Calculated properties

According to DFT-HSE06, FeGe2F6 (C2/c, no. 15) has a size of the largest magnetic moment inside any iron atomic sphere of 3.51 μB.
At the DFT-HSE06 level, Mn2CeI8 (C2/m, no. 12) shows a size of the largest magnetic moment inside any manganese atomic sphere of 4.50 μB and a size of the largest magnetic moment inside any cerium atomic sphere of 0.10 μB.